Computed values

formula & symmetry & theory & result \\
\hline
monoclinic Tl3BSe3 & P2_1/m, #11 & r²SCAN & volume of the conventional unit cell (Z = 2) 401.0 Å³; volume per atom 28.64 Å³ \\
tetragonal SrGaBi2 & P4/mmm, #123 & LDA & cell volume V (4 atoms) 110.1 Å³ \\
monoclinic IrSiS & P2_1/c, #14 & r²SCAN+rVV10 & volume of the conventional unit cell (12 atoms) 189.8 Å³ \\
trigonal ZrHfNbN3 & P3m1, #156 & HSE12s & unit cell volume (6 atoms) 67.45 Å³; volume per atom 11.24 Å³ \\
hexagonal W3Te4 & P6_3/m, #176 & LDA & conventional cell volume 319.8 Å³; number of atoms in the cell 14 \\
trigonal TiMo2CoP4 & P-3m1, #164 & r²SCAN & unit cell volume 111.6 Å³; number of atoms in the cell 8 \\
orthorhombic Ba2CoAgN2 & Pmmm, #47 & PBEsol & conventional cell volume (Z = 1) 117.7 Å³ \\
monoclinic Ti2TaGeSi5 & C2, #5 & PET-MAD-S 1.6 (machine-learned potential) & volume of the conventional unit cell 257.3 Å³; number of formula units Z 2 \\
AsSb3SeTe5 & Cm & LDA & unit cell volume (20 atoms) 580.6 Å³ \\
monoclinic YGa5N6 & Cm, #8 & PBEsol & unit cell volume 296.2 Å³; number of formula units Z 2; volume per atom 12.34 Å³ \\
trigonal Ni2Be2As & P-3m1, #164 & PBE & unit-cell volume (Z = 1) 58.70 Å³; volume per atom 11.74 Å³ \\
Al3BO6 & P21 & HSE06 & volume of the unit cell (20 atoms) 164.2 Å³; volume per atom 8.210 Å³ \\